Computed values

formula; symmetry; case; functional; result
rhombohedral GdInPo2; R-3m; -; r²SCAN+rVV10; calculated band gap 0.15 eV
orthorhombic sodium hyperoxide; Pbca; -; r²SCAN; mean electron mass 2.60 electron masses
MgMo2O2(PO4)2; P1; -; r²SCAN+U; calculated band gap 1.33 eV
monoclinic K2CaUTe4 (potassium calcium uranium telluride); P2/m; -; r²SCAN+rVV10; "energy above hull 0.0 meV/atom; cohesive energy 3.91 eV/atom; density 4.99 g/cm³; formation energy with spin-orbit coupling -1.401 eV/atom"
Ca6NAsBi2; Fm-3m; -; MACE-MPA-0 (machine-learned potential); "longitudinal speed of sound in a polycrystal 4.305 km/s; transverse speed of sound in a polycrystal 2.371 km/s; elastic Debye temperature 259.2 K"
tetragonal intermetallic MnNi2Pd; P4/mmm; -; r²SCAN; "plasma frequency 5.96 eV; rms Fermi velocity 5.98 ×10⁵ m/s; resistivity times mean free path 9.77 ×10⁻¹⁶ Ω m²; lowest plasma frequency 5.83 eV; highest plasma frequency 6.02 eV; resistivity times mean free path along best axis 9.58 ×10⁻¹⁶ Ω m²"
AgPuH2Cl8; P-1; -; r²SCAN+rVV10 shifted to the HSE06 gap; "calculated onset above band gap 0.07 eV; onset of direct absorption at 10 per μm 1.56 eV; efficiency of an ideal solar cell 0.5 μm thick by direct absorption 30.4 %"
Hf2TiNi4Sb4; I-42m; -; r²SCAN; static permittivity 22.6
rhombohedral Fe31O48 (iron oxide); R3; -; r²SCAN+U; "largest atomic moment 3.93 μB; magnetisation 0.03 T; lead of parallel spins over the best other order -239 meV per magnetic atom"
Cu3N; Pm-3m; at 300 K; r²SCAN; "cubic forces at classical thermal displacements percent of harmonic 21; four phonon percent of heat carrying phonons scattering 22; tunnelling percent of conductivity 2"
triclinic Cl7FeSe; P1; -; r²SCAN+U+rVV10; "Curie temperature 4.1 K; mean field temperature 7.9 K; Curie Weiss temperature -8.4 K; magnon bandwidth 0.81 meV"
Ti6Al2O; P-3m1; -; r²SCAN; lowest optical phonon at the zone centre (negative if imaginary) 98.34 cm⁻¹